First-principles data

tetragonal ordered RhIn<sub>0.2</sub>Ga<sub>0.8</sub> (P4/mmm, #123)
functional: r²SCAN
field gradient Vzz (In): -6.00 ×10²¹ V/m²
field gradient's asymmetry (In): 0.00
quadrupole coupling size (In): 112 MHz
highest NQR line (In): 18.7 MHz

monoclinic Sr<sub>2</sub>PdAmO<sub>6</sub> (P2<sub>1</sub>/c, #14)
functional: r²SCAN
field gradient Vzz (Sr): -4.42 ×10²¹ V/m²
field gradient's asymmetry (Sr): 0.49
quadrupole coupling size (Sr): 32.6 MHz
highest NQR line (Sr): 5.32 MHz

monoclinic Cs2Er2US6 (C2/m, monoclinic)
functional: r2SCAN+rVV10
field gradient Vzz (Cs): -13.7 ×10²¹ V/m²
field gradient's asymmetry (Cs): 0.02
quadrupole coupling size (Cs): 1.14 MHz
highest NQR line (Cs): 0.243 MHz

trigonal CoPtNpO<sub>6</sub> (P-31c, #163)
functional: r2SCAN+U
field gradient Vzz (Co): 9.36 ×10²¹ V/m²
field gradient's asymmetry (Co): 0.00
quadrupole coupling size (Co): 95.0 MHz
highest NQR line (Co): 20.4 MHz
field gradient Vzz (O): 11.1 ×10²¹ V/m²
field gradient's asymmetry (O): 0.77